rhombohedral Cs3SbF6 (R3, #146)
functional: r²SCAN
splitting of the top two valence bands: 2.11 eV

orthorhombic LaZn3 (Cmcm, #63)
functional: r²SCAN
real permittivity ε′ at 633 nm: -4.6
imaginary relative permittivity (2nk) at 633 nm: 29

monoclinic Cs2K3NaH4F2 (C2, #5), ε_biax = +1% in the (001) plane
functional: r²SCAN
minimum optical phonon frequency ω_min at the Γ point (imaginary modes negative): -42.04 cm⁻¹
average high-frequency dielectric constant: 2.469
orientationally averaged refractive index in the long-wavelength limit: 1.571

orthorhombic FrAgMgS2 (Cmme, #67)
functional: r2SCAN+rVV10 shifted to the HSE06 gap
n (E ∥ a, λ = 589 nm): 2.22
refractive index n along [010] at λ = 589 nm: 2.17
refractive index at 589 nm for light polarized along c: 2.24

monoclinic AgGa(SeO4)2 (C2/m, #12), electrons in the conduction band
functional: r2SCAN with spin–orbit coupling
peak relaxation-time-normalized power factor at 300 K: 2.7 ×10¹⁰ W/(m K² s)
peak relaxation-time-normalized power factor at 600 K: 7.6 ×10¹⁰ W/(m K² s)
peak relaxation-time-normalized power factor at 900 K: 14 ×10¹⁰ W/(m K² s)

monoclinic Rb4NpI7 (C2/m, #12)
functional: r2SCAN+U
computed lowest direct bandgap: 2.61 eV
computed band gap with SOC: 2.42 eV

orthorhombic Cu(O2)F (Pmn21, #31)
functional: r²SCAN
per-atom electron population of the occupied Cu(3d) states: 9.2
normalized first moment of the occupied Cu 3d projected density of states about the VBM: -2.42 eV
per-atom electron population of the occupied O(2p) states: 4.1
normalized first moment of the occupied O 2p projected density of states about the VBM: -5.44 eV
per-atom electron population of the occupied F(2p) states: 5.7
normalized first moment of the occupied F 2p projected density of states about the VBM: -4.75 eV

orthorhombic In2Al3As3Bi2 (Imm2, #44)
functional: r²SCAN
minimum optical phonon frequency ω_min at the Γ point (imaginary modes negative): 24.87 cm⁻¹

monoclinic C8H14O10S2 (P21, #4)
functional: r2SCAN+rVV10
per-atom electron population of the occupied C(2p) states: 2.7
normalized first moment of the occupied C 2p projected density of states about the VBM: -5.13 eV
per-atom electron population of the occupied H(1s) states: 0.6
normalized first moment of the occupied H 1s projected density of states about the VBM: -5.23 eV
per-atom electron population of the occupied O(2p) states: 4.6
normalized first moment of the occupied O 2p projected density of states about the VBM: -3.51 eV

monoclinic Ba8Ge2P (C2/m, #12)
functional: r²SCAN
elastic stiffness constant C11: 20.7 GPa
elastic stiffness constant C12: 11.1 GPa
elastic stiffness constant C13: 8.5 GPa
elastic stiffness constant C22: 34.3 GPa
elastic stiffness constant C23: 13.3 GPa
elastic stiffness constant C33: 30.3 GPa

VIr3 on top of zinc selenide (110)
functional: r²SCAN
interfacial energy γ: 1.62 J/m²

Y2CuSn (P4/mmm), on the lattice of Y2AgSn
functional: r²SCAN
minimum optical phonon frequency ω_min at the Γ point (imaginary modes negative): 13.14 cm⁻¹

AlSnO3 (P-31m)
functional: r²SCAN
ω_max: 792 cm⁻¹
highest long-wavelength LO phonon frequency ωLO: 787 cm⁻¹
DOS-weighted average phonon frequency ωav: 418 cm⁻¹
Debye temperature from the first moment of the phonon density of states: 802 K
largest gap in the phonon spectrum: 22 cm⁻¹
zero-point energy: 77.7 meV per atom

Ti3Ir on top of gallium nitride (10-10)
functional: r²SCAN
interfacial energy γ: -0.13 J/m²

lanthanum(0001) (P63/mmc) on an InGaO3(0001) (P63/mmc) substrate
functional: r2SCAN+rVV10 with HSE06 band edges
remark: this method failed a lab check: a barrier's change between two metals on one substrate
electron barrier height: -0.49 eV
hole barrier height: 3.79 eV

trigonal HfSnSe2Te2 (P-3m1, #164)
functional: HSE12s
density of states N(E) averaged over approximately EF ± 0.2 eV: 0.118 states/eV per atom

ruthenium in contact with a-HfSiO4
functional: r²SCAN
remark: a learned potential made the glass; this method failed a lab check: effective work function on HfO₂
effective gate work function φm,eff: 4.633 eV

HfZrO4 (P21), electrons
functional: PBEsol on HSE06 bands with spin–orbit coupling
remark: Along at least one direction, the mobility isn't converged
μ_drift (∥ a, 300 K): 5.7 cm²/Vs
μ_drift (∥ b, 300 K): 7.6 cm²/Vs
μ_drift (∥ c, 300 K): 3.4 cm²/Vs

orthorhombic Ba3GeTe4 (Pmn21, #31)
functional: r2SCAN+rVV10
Vzz(Ge): 10.6 ×10²¹ V/m²
Ge quadrupolar asymmetry parameter ηQ: 0.16
size of the Ge NMR quadrupolar coupling CQ: 50.3 MHz
highest nuclear quadrupole resonance frequency of germanium: 8.37 MHz

tetragonal CaRh2GaSn (P4/nmm, #129)
functional: r²SCAN
density of states at the Fermi level with spin-orbit coupling: 0.50 per eV per atom

monoclinic Li2CoAlO4 (C2/m, #12)
functional: HSE06
computed lowest direct bandgap: 4.55 eV
computed band gap with SOC: 4.54 eV

P4/nmm LaOF(100) on Fm-3m SrCl2(110)
functional: r2SCAN+rVV10
work of interfacial separation: 0.66 J/m²
minimum interfacial distance: 2.40 Å
interface dipole potential: -0.73 eV

HfCuGa5 (P4/mmm)
functional: r²SCAN
per-atom electron population of the occupied Hf(5d) states: 3.3
mean energy of the filled hafnium 5d states measured from the Fermi level: -3.28 eV
per-atom electron population of the occupied Cu(3d) states: 9.6
mean energy of the filled copper 3d states measured from the Fermi level: -4.41 eV
per-atom electron population of the occupied Ga(4s) states: 1.1
mean energy of the filled gallium 4s states measured from the Fermi level: -6.90 eV

orthorhombic Dy3GaO6 (Cmc21, #36)
functional: r²SCAN
effective d33 along the optimum direction: 2.6 pC/N
largest shear piezoelectric modulus d: 6.2 pC/N
unsigned hydrostatic piezo coefficient dh: 0.1 pC/N
largest longitudinal open-circuit electric field per unit uniaxial stress: 21.3 mV m/N
highest electromechanical coupling constant K² (thickness mode): 0.3 %